When AlCdSbS (I2_12_12_1, no. 24) is calculated with HSE06 hybrid DFT, the volume of the unit cell is 430.6 Å³ and the number of atoms in the cell is 16.
We ran r2SCAN meta-GGA on Hg2BrCl (Pnma, no. 62) and found that its volume of the unit cell is 480.5 Å³, its number of formula units Z is 4 and its volume per atom is 30.03 Å³.
We ran DFT (PBEsol) on CoLu (P2_1/m, no. 11) and found that its volume of the unit cell is 71.08 Å³ and its number of atoms in the cell is 4.
We ran SevenNet-l3i5+D3(BJ) (machine-learned potential) on Hf7Ba2Se16 (R-3, no. 148) and found that its volume of the unit cell (hexagonal axes) is 1912 Å³, its number of formula units Z is 3 and its volume per atom is 25.49 Å³.
We ran DFT (PBEsol) on Cu2NiSc2 (I4/mmm, no. 139) and found that its volume of the unit cell (10 atoms) is 148.2 Å³.
We ran PET-OMAD-S (machine-learned potential) on K2HCl (P4/mbm, no. 127) and found that its volume of the unit cell (8 atoms) is 190.9 Å³.
When Pb2NbCGe2 (I-4m2, no. 119) is calculated with GAM, the volume of the unit cell is 300.2 Å³ and the number of formula units Z is 2.
When Cr2LaC2 (I4/mmm, no. 139) is calculated with r2SCAN meta-GGA, the volume of the unit cell (Z = 2) is 132.0 Å³.
When rock-salt InTe is calculated with r2SCAN+rVV10, the volume of the unit cell (8 atoms) is 237.2 Å³.
We ran DFT (PBEsol) on Al3B2As4Sb (Cm) and found that its volume of the unit cell (20 atoms) is 398.0 Å³ and its volume per atom is 19.90 Å³.
When MgSrSSe (R3m, no. 160) is calculated with TM, the volume of the unit cell (hexagonal axes) is 280.9 Å³ and the number of formula units Z is 3.
We ran r2SCAN meta-GGA on Rb2TlSn3F9 (Pm) and found that its volume of the unit cell is 327.4 Å³ and its number of atoms in the cell is 15.
When PdK2Se10 (Pbam, no. 55) is calculated with BEEF-vdW, the volume of the unit cell is 1680 Å³ and the number of atoms in the cell is 52.
When Zn3RhHf4 (P4/mmm, no. 123) is calculated with r2SCAN meta-GGA, the volume of the unit cell (Z = 1) is 140.3 Å³ and the volume per atom is 17.54 Å³.
We ran r2SCAN+rVV10 on Ba2H2Se (P-3m1) and found that its volume of the unit cell is 135.1 Å³, its number of atoms in the cell is 5 and its volume per atom is 27.02 Å³.
We ran r2SCAN+rVV10 on Au3LaO6 (C2/m, no. 12) and found that its volume of the unit cell (Z = 2) is 296.0 Å³.